[r2SCAN meta-GGA] Ca3SeS2 (P-3m1), (10-11) surface, ending in half a plane of Ca over S, Ca and Se: displacement of surface calcium atoms away from the middle of the slab = -0.24 Å
[r²SCAN+rVV10] trigonal BaSrAu₂As₂ (P-3m1, trigonal): absolute value of eQV_zz/h at the strontium nucleus = 2.02 MHz, frequency of the uppermost Sr NQR line = 0.336 MHz, V_zz at the As nucleus = -17.3 ×10²¹ V/m², η_Q(As) = 0.00, absolute value of eQV_zz/h at the arsenic nucleus = 130 MHz, frequency of the uppermost As NQR line = 65.0 MHz
[HSE12s] orthorhombic SrAgIn (Imm2, orthorhombic), biaxial ε_∥ = -2.25%, (001) plane: mean density of states in a window of roughly ±0.2 eV centred on E_F = 0.517 states/eV per atom, elastic strain energy = 6.193 meV per atom, direction-averaged in-plane stress σ_ip (positive for tension) = -1.394 GPa
[PET-OMat-S (machine-learned potential)] trigonal Zr₃SSe₂Te₃ (P3m1, trigonal) (remark: doubtful: it includes the strain energy of another functional's geometry): formation energy = -1.15 eV per atom
[HSE06 hybrid DFT] monoclinic hafnium dioxide (P2₁/c, monoclinic), interstitial Li next to a Sn-for-Hf substitution: pairing energy (Fermi level at the host's own trapped hole's level, > 0 is attractive) = 0.16 eV, pairing energy (Fermi energy at mid-gap, > 0 is attractive) = 0.21 eV, pairing energy (neutral pair from neutral constituents, > 0 is attractive) = 1.10 eV
[r2SCAN meta-GGA] Co2AlGe (P4/mmm): absorption cross section per particle volume (C_abs/V) for a small sphere immersed in water, 400 to 700 nm = 15 μm²/μm³, absorption cross section per particle volume (C_abs/V) for a small sphere immersed in water, 700 to 1350 nm = 10 μm²/μm³
[r2SCAN meta-GGA] monoclinic ordered Hg₀.₃₇₅Zn₀.₆₂₅Se (Pm, monoclinic): formation energy = -0.61 eV per atom
[r²SCAN+U+rVV10] Cu2PtF6 (C2/c): copper 3d density of states at the Fermi energy per eV per copper atom = 0.85, platinum 5d density of states at the Fermi energy per eV per platinum atom = 0.34, fluorine 2p density of states at the Fermi energy per eV per fluorine atom = 0.047
[r2SCAN meta-GGA] glassy Ni₀.₅₄Zr₀.₁₉N₀.₂₇ (remark: a learned potential made the glass; the alloy has partly unmixed): harmonic c_V at 100 K = 0.215 J g⁻¹ K⁻¹, harmonic c_V at 150 K = 0.295 J g⁻¹ K⁻¹, harmonic c_V at 200 K = 0.345 J g⁻¹ K⁻¹, harmonic c_V at 250 K = 0.379 J g⁻¹ K⁻¹, harmonic c_V at room temperature = 0.401 J g⁻¹ K⁻¹, harmonic c_V at 400 K = 0.428 J g⁻¹ K⁻¹
[r2SCAN meta-GGA] glassy Al₀.₅₉Ta₀.₂₇Si₀.₁₄O₁.₈₄ (remark: a learned potential made the glass): computed gap with tail states = 3.700 eV
[PET-OMAD-S (machine-learned potential)] orthorhombic TaW₃ (Immm, orthorhombic), +2% biaxial (001) strain at constant perpendicular cell length (remark: without LO-TO splitting): highest optical phonon frequency at Γ = 194 1/cm
[r²SCAN+rVV10] amorphous Ge35Sb13Se52 (remark: a learned potential made the glass): mass per unit volume = 4.875 g/cm^3, elastic modulus = 25.584 GPa, mean coordination = 2.893, average bond length = 2.538 Å, per-atom formation energy = -0.134 eV per atom
[HSE06 with spin–orbit coupling] tetragonal MgZrN₂ (I4₁/amd, tetragonal): number density of carriers of each sign without doping at 900 K = 3.1e+15 cm^-3
[r2SCAN meta-GGA] orthorhombic Nb₁₂MoIn₃ (Pmmm, orthorhombic): mean net atomic charge of Nb from Bader analysis = 0.29 e, mean net atomic charge of Mo from Bader analysis = -0.92 e, mean net atomic charge of In from Bader analysis = -0.85 e
[r2SCAN meta-GGA] monoclinic ScNiZn₁₁ (C2/m, monoclinic): resistivity × MFP, worst axis = 13.3 ×10⁻¹⁶ Ω m²
[r2SCAN meta-GGA] monoclinic yttrium oxysulphate (C2/c, monoclinic), temp. 300 K: κ_L,a = 3.0 W m⁻¹ K⁻¹, κ_L along b = 5.6 W m⁻¹ K⁻¹, κ_ph ∥ c = 4.8 W m⁻¹ K⁻¹
[r2SCAN meta-GGA] Cu₂ZnGeS₂Se₂ (I-42m, tetragonal), random-alloy phase: volume per atom = 20.1 A^3/atom
[r²SCAN+U] monoclinic BaFe₂(P₂O₇)₂ (C2/c, monoclinic): number of 2p electrons per oxygen atom in filled states = 5.1, DOS-weighted average of E − E_VBM over occupied O 2p states = -2.95 eV
[r2SCAN meta-GGA] orthorhombic HfTaC (Pnma, orthorhombic): number of 5d electrons per hafnium atom in filled states = 3.0, E_F-referenced center of mass of the occupied Hf 5d partial DOS = -2.56 eV, number of 5d electrons per tantalum atom in filled states = 3.8, E_F-referenced center of mass of the occupied Ta 5d partial DOS = -2.70 eV, number of 2p electrons per carbon atom in filled states = 3.3, E_F-referenced center of mass of the occupied C 2p partial DOS = -4.14 eV
[r²SCAN+rVV10] tetragonal Cs₂PdI₂Br₄ (I4/mmm, tetragonal): 298 K rms displacement ⟨u_c²⟩^(1/2) of bromine atoms = 0.182 Å, rms vibrational amplitude of bromine in a direction perpendicular to c at 298 K = 0.144 Å
[DFT-LDA] orthorhombic K₂MnI₃Cl₃ (Fmm2, orthorhombic): net spin moment = 0.34 μ_B/atom
[r2SCAN meta-GGA] tetragonal Y₂Ni₃IrGa₄ (P-4m2, tetragonal): number of 4s electrons per gallium atom in filled states = 1.2, E_F-referenced center of mass of the occupied Ga 4s partial DOS = -6.95 eV, number of 4p electrons per gallium atom in filled states = 2.4, E_F-referenced center of mass of the occupied Ga 4p partial DOS = -3.11 eV
[r²SCAN+rVV10] monoclinic Cs₂AgPuI₆ (C2/m, monoclinic): effective mass of electrons along the crystallographic a axis = 9.2 m_0, electron effective mass m_e* along the b direction = 12 m_0
[r2SCAN meta-GGA] tetragonal Tc₈Co (I4/mmm, tetragonal): crystal density = 11.03 g/cm^3, energy above the convex hull of competing phases = 187 meV per atom, cohesive energy (E_coh) = 5.90 eV per atom, electronic density of states at the Fermi level N(E_F) = 1.03 per eV per atom